When Sc₄BN₅ (C2/m, #12) is calculated with r2SCAN+rVV10, the unit-cell volume (Z = 2) is 207.7 Å³.
When olivine-type Tm₂ZnS₄ is calculated with PBE, the volume of the conventional unit cell is 657.2 Å³ and the number of atoms in the cell is 28.
We ran HSE06 on NbWCu₂Al₄ (C2, #5) and found that its unit cell volume is 705.7 Å³ and its number of formula units Z is 6.
When WMo₂Se₂Te₄ (P-6m2, #187) is calculated with rev-vdW-DF2, the volume of the unit cell (9 atoms) is 220.4 Å³.
When V₃C (Cmcm, #63) is calculated with r²SCAN, the conventional cell volume (16 atoms) is 171.5 Å³ and the volume per atom is 10.72 Å³.
When BiFe₂SbO₈ (P2, #3) is calculated with r2SCAN+U, the cell volume (12 atoms) is 136.4 Å³.
When LaI₂F (R3m, #160) is calculated with r2SCAN+rVV10, the volume of the unit cell (hexagonal axes) is 374.6 Å³ and the number of formula units Z is 3.
When BaAuGe (P63/mmc) is calculated with PBE, the unit-cell volume (6 atoms) is 172.6 Å³.
When Tl₂SnF₆ (P-3m1, #164) is calculated with SevenNet-0 (machine-learned potential), the unit cell volume (9 atoms) is 164.0 Å³.
When FeCoPd2 (Cmmm) is calculated with EAM (force field), the unit cell volume (Z = 2) is 105.8 Å³.
When Na₂TaOsO₆ (R-3, #148) is calculated with CHGNet 0.3.0 (machine-learned potential), the unit-cell volume (hexagonal axes) is 355.6 Å³ and the number of formula units Z is 3.
We ran PBEsol0 on Mg₂CdZn₂S₅ (R3m, #160) and found that its volume of the unit cell (hexagonal axes) is 644.4 Å³, its number of formula units Z is 3 and its volume per atom is 21.48 Å³.
We ran PBEsol on Li₄Zn₃Ge (P-4m2, #115) and found that its unit cell volume is 110.8 Å³, its number of formula units Z is 1 and its volume per atom is 13.85 Å³.
We ran MACE-MPA-0 (machine-learned potential) on NaGaSe₂ (I4/mcm, #140) and found that its cell volume (16 atoms) is 388.9 Å³ and its volume per atom is 24.30 Å³.
When Rh6Ga2B (Fm-3m) is calculated with r²SCAN, the cell volume is 479.2 Å³, the number of atoms in the cell is 36 and the volume per atom is 13.31 Å³.
We ran r²SCAN on Hf₃Ag (P4/mmm, #123) and found that its volume of the unit cell is 83.22 Å³ and its number of atoms in the cell is 4.
When SrHfO₃ (R-3c, #167) is calculated with PBEsol, the conventional cell volume (hexagonal axes, 30 atoms) is 404.0 Å³.
We ran r²SCAN on Ni₃AuH (Pm-3m, #221) and found that its unit-cell volume is 50.85 Å³ and its number of atoms in the cell is 5.
When IrCo2NiSi8 (R3m) is calculated with SevenNet-l3i5 (machine-learned potential), the cell volume (hexagonal axes, 36 atoms) is 488.2 Å³.
When NbPdS₃ (P2₁/m, #11) is calculated with r2SCAN+rVV10, the cell volume is 183.1 Å³ and the number of atoms in the cell is 10.
When HgSc₄As₄Se (R3m, #160) is calculated with PET-OMAD-S+D3(BJ) (machine-learned potential), the volume of the conventional unit cell (hexagonal axes, Z = 3) is 803.9 Å³ and the volume per atom is 26.80 Å³.
When ordered NaMg₀.₅Cd₀.₅F₃ (R3, #146) is calculated with PBEsol, the unit cell volume (hexagonal axes, 60 atoms) is 792.8 Å³.
We ran LDA on diamond (C) and found that its unit cell volume (8 atoms) is 43.92 Å³ and its volume per atom is 5.489 Å³.
We ran PET-OMAD-S (machine-learned potential) on YBiC₃N₆ (Cm, #8) and found that its unit cell volume is 289.2 Å³ and its number of atoms in the cell is 22.
When Lu₂AsO₂ (I4/mmm, #139) is calculated with r²SCAN, the unit cell volume is 171.4 Å³, the number of atoms in the cell is 10 and the volume per atom is 17.14 Å³.
When NiCuAl₂ (Cmme, #67) is calculated with HSEsol+SOC, the volume of the conventional unit cell is 196.7 Å³ and the number of formula units Z is 4.
We ran r²SCAN on Cs2TlI3 (P-3m1) and found that its unit cell volume is 320.7 Å³, its number of atoms in the cell is 6 and its volume per atom is 53.45 Å³.
We ran PET-OMat-S (machine-learned potential) on Zn₃TeS₂ (I2₁2₁2₁, #24) and found that its volume of the conventional unit cell (Z = 4) is 498.7 Å³ and its volume per atom is 20.78 Å³.
We ran PET-MAD-S 1.6 (machine-learned potential) on ordered Ge₀.₅Si₀.₅O₂ (C2/m, #12) and found that its unit-cell volume (24 atoms) is 226.0 Å³ and its volume per atom is 9.418 Å³.
We ran HSE06+D3 on ZrSnS₃ (Pnma, #62) and found that its unit cell volume (20 atoms) is 450.8 Å³.
When V3Mn4Ga (Pmmm) is calculated with MACE-MPA-0 (machine-learned potential), the unit cell volume (8 atoms) is 97.63 Å³.
When Sc₄Bi₂AsSe (P2/m, #10) is calculated with r²SCAN, the unit cell volume is 188.8 Å³, the number of atoms in the cell is 8 and the volume per atom is 23.60 Å³.